First-principles data

| crystal | space group | system | theory | remark | result |
|---|---|---|---|---|---|
| HgTe | P3221 | interstitial Te | r2SCAN+rVV10 with HSE06 band edges | - | transition level (+2/0) above Ev 0.31 eV; transition level (+2/0) below Ec 0.65 eV |
| RbSH | R3m | - | r2SCAN+rVV10 | - | minimum hydrogen–sulfur bond distance d_min 1.35 Å; minimum rubidium–sulfur bond distance d_min 3.41 Å |
| Hf2NbC3 | C2/c | no spin | r2SCAN | - | ΔHf -0.95 eV per atom |
| Al₂WO₆ | P3̄1m | pressure: 2.5 GPa | HSE06+BSE | - | binding energy Eb of the lowest-energy direct exciton 1.005 eV; lowest dipole-allowed exciton energy 3.502 eV; real part of the complex refractive index at 589 nm with excitonic effects 2.323 |
| Pd(AsF₆)₂ | P1̄ | - | r2SCAN+SOC | - | SOC-induced valence-band spin splitting 0.00 meV; VB spin-splitting coefficient α 0.00 eV Å; CB spin splitting 0.00 meV; conduction-band spin-splitting coefficient α 0.00 eV Å |
| C₆N₄S₂Cl₂ | P2₁/c | - | r2SCAN+rVV10 | - | magnitude of CQ(Cl) 73.1 MHz; highest-frequency Cl NQR line 36.7 MHz |
| Sr₂Ni₄BiSb₃ | P4̄m2 | - | r2SCAN | - | width of the hyperbolic region 0.00 eV; mean imaginary dielectric constant ε₂ due to interband transitions at wavelengths of 800 to 2500 nm 29 |
| Sr₃Fe₂ZrO₉ | P3̄m1 | - | r2SCAN+U | - | ΔHf -2.69 eV per atom |
| Pt₃Y/Al₂O₃ | - | - | r2SCAN | a learned potential made the glass; this method failed a lab check: effective work function on HfO₂ | Φm,eff 4.63 eV |
| V₃Sb(PO₄)₆ | P1 | - | HSE06 | - | theoretical energy gap 1.83 eV |
| Na₃InCl₆ | P3̄1c | (101̄0)-oriented surface, terminated by half a layer of Na over 2 Cl, from the bulk band edges | r2SCAN+rVV10 | - | surface electron affinity χ 2.86 eV |
| TaIr₂Zn | I4/mmm | - | r2SCAN | - | asymmetry parameter of the electric field gradient at Ta 0.00; electric field gradient Vzz at Zn 0.16 ×10²¹ V/m²; asymmetry parameter of the electric field gradient at Zn 0.00 |
| FrPaAs₂ | R3̄m | - | r2SCAN+rVV10 | - | VB1–VB2 splitting 0.19 eV |
| (ClF₂)(BF₄) | P2₁/c | - | r2SCAN+rVV10 | - | formation energy relative to the convex hull 0.0 meV per atom; atomization energy per atom 3.53 eV per atom; density 2.58 g cm⁻³ |
| Rh(111) on CoSi(110) (FeSi structure) | - | - | r2SCAN+rVV10 | - | interface spacing 1.63 Å |
| K2BaP2O7 | R32 | - | r2SCAN shifted to the HSE06 gap | - | photon energy hν at the 1 per micron onset of direct absorption 7.32 eV; theoretical E_onset − Eg 1.08 eV; photon energy hν at the 10 per micron onset of direct absorption 8.13 eV; α_direct at λ = 589 nm 0.00 per μm; photovoltaic efficiency limit of a 0.5 μm film from direct optical transitions 0.0 % |
| ordered In₀.₅Al₀.₅P | I4̄2d | calcium substitutional on aluminum | the study of a defect in HSE06 (with r2SCAN's lattice and size correction) | - | HSE06 acceptor ionisation energy of the defect, measured from the top of the valence band 0.43 eV; deepest defect energy level above the VBM or below the CBM, whichever is closer (DFT-HSE06) 0.43 eV |
| Cu₂HgSnS₄ | I4̄2m | aluminum substitutional on tin | HSE06 | - | acceptor level (0/-1) above Ev 0.03 eV; acceptor level (0/-1) below Ec 0.66 eV |
| TaMnFe2C | P4/mmm | - | r2SCAN | - | number of electrons in occupied 2p states per C atom 3.5; C 2p-band center vs. EF (occupied states) -5.82 eV |
| NbSe₂(0001) (P6₃/mmc) on a SiSe₂(010) (Ibam) substrate | - | - | r2SCAN+rVV10 | - | shortest distance across the interface 3.64 Å; interface dipole 0.266 eV |
| Ho₂Al₃Si₂ | C2/m | - | r2SCAN | - | spectral width of the hyperbolic region 0.00 eV; CIE 1976 a,b chroma 1; color coordinate L* 80.2; color coordinate a* 0.00; color coordinate b* -1; minimum plasma frequency over polarization directions 3.93 eV |
| C₁₄H₁₂Cl₂N₂O | P1̄ | - | r2SCAN+rVV10 | - | formation energy relative to the convex hull 305 meV per atom; atomization energy per atom 4.96 eV per atom; density 1.52 g cm⁻³ |
| HgSc₂SeTe₃ | P1 | - | HSE06 | - | density 5.011 g cm⁻³; mean nearest-neighbour distance 2.696 Å; cell length a 6.231 Å; cell parameter along the b axis 6.350 Å; c 7.697 Å; Sc-site bond length averaged over the 4 nearest neighbours 2.741 Å |
| ScMnPb | P63/mmc | - | r2SCAN | - | V/N 20.7 Å³/atom |
| ordered Ba₀.₈Sr₀.₂O | I4/m | - | diffusion Monte Carlo on cohesion (with LDA's fixed nodes) | - | DMC atomization energy per atom 5.16 eV per atom |
| Ba₂ScMoO₆ | P4₂/mnm | - | HSE06 | - | largest magnitude of the magnetisation integrated over one Mo-centred atomic sphere 0.50 μB |
| ScZrCo4 | F-43m | - | r2SCAN | - | spectral reflectance R(λ) at 450 nm 59 %; spectral reflectance R(λ) at 550 nm 60 %; spectral reflectance R(λ) at 633 nm 60 %; spectral reflectance R(λ) at 650 nm 62 % |
| Na₃VOS₃ | Cmc2₁ | - | r2SCAN | - | electron Fröhlich parameter αe 5.71; Fröhlich coupling constant α for holes 5.23; h⁺ polaron binding energy 175 meV; hole polaron effective mass 15 mₑ; averaged LO-phonon energy ELO 31 meV |
| BaCa₄Cu₂N₄ | P4/ncc | (001)-oriented surface, terminated by 4 Ca over 4 N | r2SCAN | - | outward displacement of the outermost Ca atoms relative to the slab centre -0.01 Å |
| spinel Y₂CdS₄ | Fd3̄m | (111)-oriented surface, terminated by half a layer of Y over Cd, from the bulk band edges | HSE06 | - | valence band maximum below the vacuum level 5.31 eV |
| RhSbS | P2₁3 | (110)-oriented surface, terminated by S over Rh | r2SCAN | - | position of filled surface states above the valence band edge 0.13 eV; unoccupied surface-state depth (Ec − Ess) 0.49 eV; mean tensile surface stress (τ11 + τ22)/2 1.2 N/m |
| MgZnS2 | Pmc21 | at 600 K | r2SCAN | - | median free path of the heat carriers 55 nm; median vg of heat-carrying phonons 2.7 km s⁻¹; τ_median of heat-conducting phonons 19 ps |